Calculated properties

We ran PET-OMAD-S (machine-learned potential) on WAl2 (Cmmm) and found that its unit cell volume is 178.7 Å³ and its number of atoms in the cell is 12.
We ran SevenNet-l3i5 (machine-learned potential) on ScHfP2 (R-3m) and found that its unit cell volume (hexagonal axes, 12 atoms) is 218.2 Å³.
We ran r2SCAN meta-GGA on Zn4Se3Te (Cm) and found that its unit cell volume is 386.8 Å³ and its number of formula units Z is 2.
When LiCrPO4 (P2_1/m) is calculated with r2SCAN+U, the unit cell volume is 146.7 Å³ and the number of formula units Z is 2.
We ran r2SCAN+U on Li2Mn3O7 (C2/m) and found that its unit cell volume (Z = 2) is 234.0 Å³.
When TiWO5 (I4mm) is calculated with PET-OMAD-S (machine-learned potential), the unit cell volume (14 atoms) is 243.2 Å³.
When NiAl3 (Cmmm) is calculated with EAM (force field) (remark: doubtful: it relaxed to a cell whose proportions differ from the given one's by over 8%), the unit cell volume (8 atoms) is 122.6 Å³.
We ran r2SCAN+rVV10 on Al2MoSe4 (P-1) and found that its unit cell volume is 1002 Å³ and its number of formula units Z is 6.
When CuScS2 (I-42d) is calculated with PET-OMAD-S (machine-learned potential), the unit cell volume (Z = 4) is 323.5 Å³.
When Si2C3 (I-4m2) is calculated with PET-OMAD-S (machine-learned potential), the unit cell volume (20 atoms) is 188.0 Å³ and the volume per atom is 9.398 Å³.
When SrLa3Cu4O12 (Im-3) is calculated with r2SCAN meta-GGA, the unit cell volume (Z = 2) is 452.0 Å³ and the volume per atom is 11.30 Å³.
When Na3Sr3AsSb2 (P-62m) is calculated with PET-OMat-S (machine-learned potential), the unit cell volume is 278.6 Å³, the number of atoms in the cell is 9 and the volume per atom is 30.96 Å³.